With r2SCAN+rVV10 with HSE06 band edges, we obtain for the Ge vacancy in Hg2GeSiAs4 (space group I-4) (at the allowed chemical potentials that minimize its formation energy) a formation energy (EF = Eg/2) of 1.19 eV. Calculations on the Ge vacancy in CuGePS (space group R3m) (at the allowed chemical potentials that minimize its formation energy) with r2SCAN with HSE06 band edges yield a formation energy (EF = Eg/2) of 1.96 eV. Calculations on Eu on Sb's site in Sb2O3 (space group Pccn) (in the growth that favours it most) with r2SCAN with HSE06 band edges (remark: further charges may be stable) yield a formation energy (EF = Eg/2) of 1.25 eV. With r2SCAN+rVV10 with HSE06 band edges, we obtain for interstitial Se in Ga2TeSe2 (space group I4_1md) (at the allowed chemical potentials that minimize its formation energy) (remark: further charges may be stable) a formation energy (EF = Eg/2) of 1.04 eV.